Within DD-r²SCANH, Zn$_{2}$B$_{2}$SiO$_{7}$ (No. 113) is found to have a computed smallest direct gap of 7.063 eV. Within r²SCAN0, C$_{10}$H$_{14}$O$_{4}$Pt (No. 2) ((001)-plane biaxial strain: +1%, cell clamped out of plane) is found to have a computed smallest direct gap of 4.627 eV. Within OFR2, Cs2TeO3 (P321) is found to have a computed smallest direct gap of 3.684 eV. Within HSE06, CsAgSiF$_{6}$ (No. 149) is found to have a computed smallest direct gap of 5.447 eV.